Computed values

1. Au5Ag4Sn [P3m1]: HSE06 computed band gap 0.00 eV
2. Ta2SnO6 [C2/m]: HSE06 computed band gap 3.15 eV
3. C2 Mn3 Zn1 [P6_3/mmc], NM calculation: HSE06 computed band gap 0.00 eV
4. Pt3O4 [Pm-3n], -1.5% uniaxial strain along [001]: PBEsol computed band gap 0.00 eV
5. F1 Te1 Y1 [P6_3/mmc], +3.6% [11-20] uniaxial strain, lateral dimensions fixed: HSE06 computed band gap 1.27 eV
6. C16H17ClO4 [P-1]: HSE06 computed band gap 4.50 eV
7. Al2 Ni1 Pt1 [P4/mmm], applied [100]–[001] shear of +4.5%: r2SCAN computed band gap 0.00 eV
8. LaAlSe2 [Pm]: HSE06 computed band gap 0.65 eV
9. Bi2 P1 S2 [C2/m]: HSE06 computed band gap 0.64 eV
10. Au1 Mg1 Rb1 Te2 [I-4m2], with the lattice vectors of RbMgAgTe2: r2SCAN computed band gap 1.19 eV
11. bixbyite-type Zr2ON2 [Ibca]: r2SCAN computed band gap 2.02 eV
12. orthorhombic antimony triselenide, after r2SCAN+rVV10 structural relaxation: G₀W₀@r2SCAN, plus r2SCAN's shift by spin-orbit coupling computed band gap 1.37 eV; vs measured: band gap 1.2 eV (300 K)
13. I4 Li2 Sr1 [C2/m]: HSE06 computed band gap 5.04 eV
14. WN [Pm-3m], +1% biaxial strain in the (001) plane: HSE06 computed band gap 0.00 eV
15. chalcanthite (CuSO4·5H2O): SCAN computed band gap 1.96 eV
16. Na1 Sc1 Se2 [P-3m1]: LDA (VWN) computed band gap 1.13 eV
17. Li2Pb3HfS6 [C2/m]: r2SCAN computed band gap 1.62 eV
18. O6 Rb6 Te1 [R-3]: HSE06 computed band gap 2.81 eV
19. K4Li4SeSTe2 [I4mm]: PBEsol computed band gap 2.42 eV
20. As1 Au1 Sb2 [Cm]: HSE06 computed band gap 0.00 eV
21. rutile MnF2 [P42/mnm]: HSE06 computed band gap 4.83 eV; vs measured: band gap 9.0 eV (rutile)
22. indium monoselenide (InSe) [C2/m], -1.5% (100) biaxial strain, out-of-plane dimension fixed: optB88-vdW computed band gap 1.17 eV; vs measured: unstrained InSe (layered): band gap 1.29 eV (indirect)
23. Br6 K1 Na1 Te1 [P312], -0.5% [11-20] uniaxial strain: MS2 computed band gap 2.75 eV
24. Al2 Sn1 V6 [C2/m]: r2SCAN computed band gap 0.00 eV